Ag(001)–rhombohedral trifluoride-type AlF$_3$(10−10) interface by r²SCAN+rVV10 → interlayer distance at the interface 2.48 Å